Within r²SCAN, Ba1 Ca1 Ir2 N2 in P-4m2 is found to have an interband contribution to ε2 at 3 eV of 8.5 and an interband contribution to ε2 at 5 eV of 3.3. Ag1 Al12 Ga6 in R-3 was studied in r²SCAN, where its interband contribution to ε2 at 0.5 eV equals 307, its interband contribution to ε2 at 0.75 eV equals 185, its interband contribution to ε2 at 1 eV equals 115, its interband contribution to ε2 at 1.25 eV equals 77, its interband contribution to ε2 at 1.5 eV equals 52 and its interband contribution to ε2 at 2 eV equals 25. Within r²SCAN, Sr3Cu4Sn4 in Immm is found to have an interband contribution to ε2 at 3 eV of 9.5 and an interband contribution to ε2 at 5 eV of 6.1. Co2 Mo1 Nb3 in Fmm2 was studied in r²SCAN, where its interband contribution to ε2 at 0.5 eV equals 118, its interband contribution to ε2 at 0.75 eV equals 71, its interband contribution to ε2 at 1 eV equals 57, its interband contribution to ε2 at 1.25 eV equals 47, its interband contribution to ε2 at 1.5 eV equals 44 and its interband contribution to ε2 at 2 eV equals 34. Ru1 S8 Ti4 in C2/m was studied in r²SCAN, where its interband contribution to ε2 at 3 eV equals 7.5 and its interband contribution to ε2 at 5 eV equals 8.8. Ca2 Cu2 Mg1 in Immm was studied in r²SCAN, where its interband contribution to ε2 at 0.5 eV equals 72, its interband contribution to ε2 at 0.75 eV equals 42, its interband contribution to ε2 at 1 eV equals 29, its interband contribution to ε2 at 1.25 eV equals 17, its interband contribution to ε2 at 1.5 eV equals 12 and its interband contribution to ε2 at 2 eV equals 7.4. Mg11 Pd1 Sr1 in C2/m was studied in r²SCAN, where its interband contribution to ε2 at 3 eV equals 5.2 and its interband contribution to ε2 at 5 eV equals 1.5. Within r²SCAN, SrCaCu4Al2 in P-6m2 is found to have an interband contribution to ε2 at 0.5 eV of 29, an interband contribution to ε2 at 0.75 eV of 12, an interband contribution to ε2 at 1 eV of 10, an interband contribution to ε2 at 1.25 eV of 16, an interband contribution to ε2 at 1.5 eV of 9.5 and an interband contribution to ε2 at 2 eV of 7.8. In3 Rh2 Ti2 in R-3m was studied in r²SCAN, where its interband contribution to ε2 at 0.5 eV equals 23, its interband contribution to ε2 at 0.75 eV equals 21, its interband contribution to ε2 at 1 eV equals 22, its interband contribution to ε2 at 1.25 eV equals 24, its interband contribution to ε2 at 1.5 eV equals 32 and its interband contribution to ε2 at 2 eV equals 18. Within r²SCAN, Ag1 Al2 Pt1 Ti2 in P-6m2 is found to have an interband contribution to ε2 at 0.5 eV of 27, an interband contribution to ε2 at 0.75 eV of 30, an interband contribution to ε2 at 1 eV of 35, an interband contribution to ε2 at 1.25 eV of 28, an interband contribution to ε2 at 1.5 eV of 24 and an interband contribution to ε2 at 2 eV of 19. Ir1 Nb5 in Cmmm was studied in r²SCAN, where its interband contribution to ε2 at 3 eV equals 19 and its interband contribution to ε2 at 5 eV equals 16. Within r2SCAN+rVV10, AgBiSe3 in Cmcm is found to have an interband contribution to ε2 at 3 eV of 18 and an interband contribution to ε2 at 5 eV of 6.7. Within r²SCAN, MgIn2 in C2/m is found to have an interband contribution to ε2 at 3 eV of 3.9 and an interband contribution to ε2 at 5 eV of 0.88. Within r²SCAN, Ag1 Nb1 Zn2 in P4/mmm is found to have an interband contribution to ε2 at 3 eV of 18 and an interband contribution to ε2 at 5 eV of 9.2. Within r²SCAN, Ca2 Cu1 Pt4 Sb3 in P-4m2 is found to have an interband contribution to ε2 at 0.5 eV of 53, an interband contribution to ε2 at 0.75 eV of 28, an interband contribution to ε2 at 1 eV of 19, an interband contribution to ε2 at 1.25 eV of 18, an interband contribution to ε2 at 1.5 eV of 19 and an interband contribution to ε2 at 2 eV of 12. Zr2PN in P63/mmc was studied in r²SCAN, where its interband contribution to ε2 at 3 eV equals 15 and its interband contribution to ε2 at 5 eV equals 7.2. Within r²SCAN, Ga2 Mg1 Sn2 in P4/mbm is found to have an interband contribution to ε2 at 3 eV of 8.5 and an interband contribution to ε2 at 5 eV of 1.8. Ta2Ru5ZnB2 in P4/mbm was studied in r²SCAN, where its interband contribution to ε2 at 3 eV equals 24 and its interband contribution to ε2 at 5 eV equals 14. Within r²SCAN, Eu1 Ge2 Mo2 N1 in P4/mmm is found to have an interband contribution to ε2 at 3 eV of 16 and an interband contribution to ε2 at 5 eV of 8.0. Within r²SCAN, Ga1 Hf1 Sn1 in Cmcm is found to have an interband contribution to ε2 at 3 eV of 18 and an interband contribution to ε2 at 5 eV of 12. Within r²SCAN, As1 S4 Th5 in Immm is found to have an interband contribution to ε2 at 0.5 eV of 28, an interband contribution to ε2 at 0.75 eV of 36, an interband contribution to ε2 at 1 eV of 45, an interband contribution to ε2 at 1.25 eV of 19, an interband contribution to ε2 at 1.5 eV of 9.8 and an interband contribution to ε2 at 2 eV of 4.6. Within r²SCAN, Ru2 Y1 in P63/mmc is found to have an interband contribution to ε2 at 3 eV of 20 and an interband contribution to ε2 at 5 eV of 7.3. As1 Se5 Y5 in C2/m was studied in r2SCAN+rVV10, where its interband contribution to ε2 at 0.5 eV equals 1.7, its interband contribution to ε2 at 0.75 eV equals 4.9, its interband contribution to ε2 at 1 eV equals 8.1, its interband contribution to ε2 at 1.25 eV equals 3.4, its interband contribution to ε2 at 1.5 eV equals 1.7 and its interband contribution to ε2 at 2 eV equals 0.70. Ag2Ga3 in Fdd2 was studied in r²SCAN, where its interband contribution to ε2 at 3 eV equals 10 and its interband contribution to ε2 at 5 eV equals 2.9.